First-principles data

At the PET-MAD-S 1.6+D3(BJ) (machine-learned potential) level, CdI2-type nickel dioxide shows a unit cell volume (Z = 1) of 29.82 Å³ and a volume per atom of 9.941 Å³.
According to MACE-MPA-0 (machine-learned potential), In2SMoO8 (Cmmm) has a conventional cell volume (Z = 2) of 276.1 Å³.
According to optB88-vdW, NaGeSb (P6_3mc) has a unit cell volume (6 atoms) of 169.6 Å³.
According to DFT-r2SCAN, MgAuAs (F-43m) has a cell volume V (Z = 4) of 240.8 Å³.
At the DFT-r2SCAN level, MnCo3 (P4/mmm) shows a conventional cell volume of 92.00 Å³, a number of formula units Z of 2 and a volume per atom of 11.50 Å³.
At the DFT-PBEsol level, W6PdIr (Pm-3) shows a unit cell volume of 123.1 Å³ and a number of atoms in the cell of 8.
According to DFT-HSE06, CdHfN2 (R-3m) has a unit cell volume (hexagonal axes) of 151.6 Å³ and a number of atoms in the cell of 12.
According to rev-vdW-DF2, Li2ScBiTe4 (P2/m) has a unit-cell volume of 225.9 Å³ and a number of atoms in the cell of 8.